Simulation summary

Formula, Space group, Theory, Result
cubic Au2ZrAl, Fm-3m, r²SCAN, mean Bader charge (Au) -1.53 e; mean Bader charge (Zr) 1.77 e; mean Bader charge (Al) 1.30 e
monoclinic Sc6MgZr3, P2_1/m, r²SCAN, mean Bader charge (Sc) 0.86 e; mean Bader charge (Mg) -0.32 e; mean Bader charge (Zr) -1.61 e
LiSc2SbO6, R3, r²SCAN, mean Bader charge (Li) 0.91 e; mean Bader charge (Sc) 2.13 e; mean Bader charge (Sb) 3.01 e; mean Bader charge (O) -1.36 e
monoclinic NaAgMg2Br6, C2/c, r2SCAN+rVV10, mean Bader charge (Na) 0.88 e; mean Bader charge (Ag) 0.55 e; mean Bader charge (Mg) 1.69 e; mean Bader charge (Br) -0.80 e
orthorhombic Fr2CrAs2, Ibam, r2SCAN+rVV10, mean Bader charge (Fr) 0.73 e; mean Bader charge (Cr) 0.88 e; mean Bader charge (As) -1.17 e
rhombohedral Tl2YGaBr6, R3, r2SCAN+rVV10, mean Bader charge (Tl) 0.72 e; mean Bader charge (Y) 2.08 e; mean Bader charge (Ga) 0.70 e; mean Bader charge (Br) -0.70 e
InSbSe3, Pnma, r2SCAN+rVV10, mean Bader charge (In) 1.22 e; mean Bader charge (Sb) 1.01 e; mean Bader charge (Se) -0.75 e
monoclinic NaTl3Th2Te6, C2/m, r2SCAN+rVV10, mean Bader charge (Na) 0.85 e; mean Bader charge (Tl) 0.49 e; mean Bader charge (Th) 2.03 e; mean Bader charge (Te) -1.06 e
tetragonal LaSc3Ag2, P4/mmm, r²SCAN, mean Bader charge (La) -0.22 e; mean Bader charge (Sc) 1.20 e; mean Bader charge (Ag) -1.68 e
monoclinic LiSi2O2(AsO4), C2/c, r²SCAN, mean Bader charge (Li) 0.91 e; mean Bader charge (Si) 3.33 e; mean Bader charge (As) 1.87 e; mean Bader charge (O) -1.57 e
hexagonal InGa3Sn3, P6_3/m, r²SCAN, mean Bader charge (In) 0.15 e; mean Bader charge (Ga) -0.07 e; mean Bader charge (Sn) 0.02 e
hexagonal Ca2Ni3Zn, P6_3/mmc, r²SCAN, mean Bader charge (Ca) 1.25 e; mean Bader charge (Ni) -0.73 e; mean Bader charge (Zn) -0.31 e